DFT results

We ran r2SCAN with HSE06 band edges on Te_Sb in half-Heusler RuTaSb (under the most favorable growth conditions for the defect) (remark: further charges may be stable) and found that its defect formation energy of the +1 charge state for EF at the valence band edge is -0.46 eV and its defect formation energy of the 0 charge state for EF at the valence band edge is 0.83 eV.